Simulation summary

Q: What does r2SCAN+D4 give for monoclinic C8H10BN (P21)?
A: The conventional cell volume is 382.0 Å³, the number of formula units Z is 2 and the volume per atom is 9.550 Å³.

Task: estimate the r2SCAN meta-GGA result for orthorhombic V4WRh5 (Pmmm).
Answer: conventional cell volume (10 atoms) 137.2 Å³

Q: What does r2SCAN+rVV10 give for tetragonal tetrapalladium sulfide (P-421c)?
A: The conventional cell volume (Z = 2) is 146.8 Å³.

Task: estimate the MACE-MPA-0 (machine-learned potential) result for trigonal TiMoCN (P3m1).
Answer: conventional cell volume 40.66 Å³ and number of formula units Z 1

Q: What does PET-OMat-S (machine-learned potential) give for LiAgAl2Se4 (I-42m)?
A: The conventional cell volume is 388.3 Å³ and the number of formula units Z is 2.

Task: estimate the GGA-PBE result for ZrWGe2Si2 (Amm2).
Answer: conventional cell volume (Z = 2) 190.9 Å³ and volume per atom 15.90 Å³

Q: What does r2SCAN meta-GGA give for trigonal NaLiMnS2 (P3m1)?
A: The conventional cell volume (5 atoms) is 94.55 Å³.

Q: What does TM give for ScNi2Cd (Fm-3m)?
A: The conventional cell volume is 236.5 Å³ and the number of formula units Z is 4.

Task: estimate the HSE06 hybrid DFT result for orthorhombic BaPbHf2O6 (Imm2).
Answer: conventional cell volume (20 atoms) 289.4 Å³

Task: estimate the r2SCAN meta-GGA result for hcp Pt (P63/mmc).
Answer: conventional cell volume 30.91 Å³ and number of atoms in the cell 2

Q: What does r2SCAN meta-GGA give for orthorhombic ordered SrIn0.25Al0.75 (Pmm2)?
A: The conventional cell volume (8 atoms) is 276.4 Å³.

Task: estimate the GGA-PBEsol result for monoclinic TaWCo3 (Cc).
Answer: conventional cell volume 252.0 Å³ and number of formula units Z 4